Computed values

According to DFT-LDA, K2ReF4Cl2 in P4/mmm (remark: doubtful) has a conventional cell volume of 157.7 Å³, a number of formula units Z of 1 and a volume per atom of 17.52 Å³.